First-principles data

Nb2O5(100) (C2/c) on top of MoO2(101) (P42/mnm) by r2SCAN+rVV10 (remark: this method missed its lab check) -> static dielectric constant κ of the film's parent bulk crystal perpendicular to the interface 39.3, bulk high-frequency dielectric constant of the film material along the film normal 5.78
Sr6MgIn in I4/mmm, No. 139 by r2SCAN -> N(E_F) 0.72 per eV per atom
K2ZnSiO4 in Pca21, No. 29 by r2SCAN -> c-axis hole effective mass 13 m₀, hole effective mass along the b axis 20 m₀, a-axis hole effective mass 45 m₀
LaCo2Cu3 in P6/mmm, No. 191 by r2SCAN -> mass per unit volume 8.32 g cm⁻³
C20H20MnN6O10 in P-1 by r2SCAN+rVV10 -> energy above the convex hull 298 meV atom⁻¹, cohesive energy per atom 4.93 eV per atom, mass per unit volume 1.73 g cm⁻³
Y3ScO6 in R-3, O vacancy, site 18f at 0.03 0.21 0.4 by DD-RSH-CAM (remark: further charges may be stable) -> (+2/+1) thermodynamic transition level above the valence band edge 4.15 eV, (+2/+1) thermodynamic transition level below the conduction band edge 3.39 eV, (+1/0) thermodynamic transition level above the valence band edge 5.24 eV, (+1/0) thermodynamic transition level below the conduction band edge 2.30 eV, (0/-1) thermodynamic transition level above the valence band edge 6.87 eV, (0/-1) thermodynamic transition level below the conduction band edge 0.67 eV
La5RhAu2 in Pbam, No. 55 by r2SCAN -> ρλ figure of merit along the worst transport axis 32.9 ×10⁻¹⁶ Ω m²
IrTe6I3 in R-3c, at 300 K by r2SCAN+rVV10 -> median velocity of phonons carrying heat along the best-conducting direction 1.2 km s⁻¹, median relaxation time of heat-carrying phonons along the highest-κ direction 7.3 ps
Ti3Cu2Ga in P4/mmm, No. 123 by r2SCAN -> EFG V_zz (Cu) -2.97 ×10²¹ V/m², quadrupole asymmetry parameter for copper 0.00, Cu quadrupolar coupling magnitude 15.8 MHz, highest Cu NQR frequency 7.91 MHz, EFG V_zz (Ga) -8.40 ×10²¹ V/m², quadrupole asymmetry parameter for gallium 0.00
Li2YNpS4 in P2/m, No. 10 by r2SCAN shifted to the HSE06 gap -> principal refractive index at 589 nm (10° from a) 2.48, n at 589 nm along the indicatrix axis 10° from the crystallographic c axis 2.74, refractive index n_b at 589 nm 3.04
Rh5Ir7 in C2/m, No. 12 by r2SCAN -> CIELAB lightness L* 90, a* value 1, CIELAB b* 1, CIE 1976 a,b chroma 2
Fe3InO6 in Cm, No. 8 by r2SCAN+U -> cell volume per atom 11.9 A^3/atom
Sr4SbAs in P4/mmm, No. 123, Ba(Sr), substituted fraction x = 1/16 by HSE12 -> average DOS within approximately ±0.4 eV of the Fermi level 0.391 states/eV per atom
Mg(10-11) (P63/mmc) on top of CuCrO2(1-102) (R-3m) by r2SCAN+rVV10 with HSE06 band edges (remark: this method failed a lab check: a barrier's change between two metals on one substrate) -> n-type Schottky barrier height 1.50 eV, p-type Schottky barrier height 1.76 eV
Nd2(C2O4)(HPO3)2·4H2O in P-1, No. 2 by r2SCAN (remark: 4f levels left out) -> calculated minimum vertical gap between the valence and conduction bands 4.29 eV
Ba3Ga4Al2 in C2/m, No. 12 by r2SCAN -> ρλ figure of merit along the worst transport axis 71.4 ×10⁻¹⁶ Ω m²
O1-NiO2 in P-3m1, C on O's site, in equilibrium with the phases into which the crystal would decompose by r2SCAN+rVV10 with HSE06 band edges (remark: further charges may be stable) -> midgap formation energy 9.76 eV
Zr6RuIn2 in P-62m by r2SCAN -> imaginary part of the interband dielectric function at 0.5 eV 82, imaginary part of the interband dielectric function at 0.75 eV 43, imaginary part of the interband dielectric function at 1 eV 32, imaginary part of the interband dielectric function at 1.25 eV 26, imaginary part of the interband dielectric function at 1.5 eV 21, imaginary part of the interband dielectric function at 2 eV 18
VPtSSe3 in P3m1, No. 156 by rVV10 -> average DOS within approximately ±0.2 eV of the Fermi level 0.534 states/eV per atom, spin polarisation near the Fermi level 76.17 %, maximum local spin moment 1.371 μB
Ca3P3N7 in P2/c by r2SCAN -> bulk elastic modulus 106 GPa
AgHS in Aem2, No. 39, (100) biaxial strain, ε = +1.5% by r2SCAN+D3(BJ) -> cell volume per atom 18.1 A^3/atom
trigonal Fe3B7O13F boracite by r2SCAN+U -> mean Fe Bader volume 12.0 Å^3, mean B Bader volume 1.2 Å^3, mean O Bader volume 12.4 Å^3, mean F Bader volume 15.7 Å^3
K3TlTh2S6 in C2/m, No. 12 by r2SCAN+rVV10 -> energy above the convex hull 45 meV atom⁻¹, cohesive energy per atom 4.82 eV per atom, mass per unit volume 4.71 g cm⁻³, E_form (SOC) -1.780 eV per atom
HfS3 in P21/m, No. 11, As(S), at (0.03, 0.25, 0.83) on a 2e lattice site by HSE06 -> (+3/+2) thermodynamic transition level above the valence band edge 0.31 eV, (+3/+2) thermodynamic transition level below the conduction band edge 1.67 eV, (+2/+1) thermodynamic transition level above the valence band edge 0.47 eV, (+2/+1) thermodynamic transition level below the conduction band edge 1.51 eV, (+1/0) thermodynamic transition level above the valence band edge 1.12 eV, (+1/0) thermodynamic transition level below the conduction band edge 0.85 eV
BaSI in Immm by r2SCAN -> minimum optical phonon frequency ω_min at the Γ point (imaginary modes negative) 43.51 1/cm, Tr(κ_L)/3 at room temperature 1.936 W/mK, κ_l,avg (300 K, no isotope scattering) 1.936 W/mK
BiIn2GaS6 in P21/m, No. 11, mobile electrons by r2SCAN + spin-orbit coupling -> Seebeck coefficient at 900 K and a carrier concentration of 1e+18 cm⁻³ -661 uV/K, Seebeck coefficient at 900 K and a carrier concentration of 1e+19 cm⁻³ -463 uV/K, Seebeck coefficient at 900 K and a carrier concentration of 1e+20 cm⁻³ -269 uV/K, Seebeck coefficient at 900 K and a carrier concentration of 1e+21 cm⁻³ -104 uV/K
MoPoO5 in P21/c by HSE06 -> calculated band gap E_g 3.62 eV
CaPb2Te3 in Immm, No. 71 by PBEsol -> cell volume per atom 32.9 A^3/atom
Ba2AuCu in R3m, -2.4% uniaxial strain along [1-100] by r2SCAN -> lattice parameter a 4.546 angstrom, c-axis length 25.04 angstrom, mass per unit volume 5.850 g cm⁻³, ⟨d_NN⟩ 2.969 angstrom, shortest Au–neighbor distance in the first coordination shell 2.627 angstrom, maximum first-shell Au–neighbour separation r_max 2.658 angstrom
Ca2Bi in I4/mmm, No. 139 by r2SCAN shifted to the HSE06 gap + spin-orbit coupling -> n(0) 3.37, clamped-ion dielectric permittivity ε(∞) 11.4, refractive index at 589 nm 3.38, Δn(λ → ∞) 0.262, optical birefringence at 589 nm 0.838, direct absorption edge (α = 1 μm⁻¹) 0.71 eV
K4BiPu3O12 in P-1 by r2SCAN+U -> calculated SOC-corrected band gap 0.67 eV
α-FeSO4, evaluated at temperature T = 600 K by r2SCAN+U -> phonon thermal conductivity along the a axis 3.4 W/mK, lattice contribution to the b-axis thermal conductivity 2.6 W/mK, lattice thermal conductivity along the c axis 2.6 W/mK